{"formula": "gallium chromium fluoride GaCrF6", "sg": "Imma", "xc": "r²SCAN+U", "unit cell volume [Å³]": 517.8, "number of atoms in the cell": 32}